Within HSE06, rhombohedral CuGePSe (R3m, no. 160) is found to have a volume of the conventional unit cell (hexagonal axes, 12 atoms) of 245.5 Å³.
Within PBE, monoclinic ZnFeSSe (Cm, no. 8) is found to have a cell volume V of 168.6 Å³ and a number of formula units Z of 2.
rhombohedral PbRaCl$_6$ (R$\bar{3}$, no. 148) was studied in MS1, where its unit cell volume (hexagonal axes, 24 atoms) equals 706.9 Å³.
phenacite-type germanium nitride was studied in PBE, where its cell volume (Z = 2) equals 178.2 Å³ and its volume per atom equals 12.73 Å³.
Within r2SCAN, rhombohedral ZnCdMgS$_3$ (R3m, no. 160) is found to have a cell volume (hexagonal axes) of 405.1 Å³, a number of formula units Z of 3 and a volume per atom of 22.51 Å³.
trigonal RhLi$_2$O$_2$F (P$\bar{3}$m1, no. 164) was studied in optB88-vdW, where its conventional cell volume equals 56.77 Å³, its number of formula units Z equals 1 and its volume per atom equals 9.462 Å³.
orthorhombic SnMgSrSe$_4$ (Fdd2, no. 43) was studied in LAK, where its unit-cell volume equals 6780 Å³, its number of formula units Z equals 32 and its volume per atom equals 30.27 Å³.
triclinic Cs$_2$Sb$_2$OTe$_3$ (P1, no. 1) was studied in MS0, where its cell volume V equals 330.9 Å³ and its number of atoms in the cell equals 8.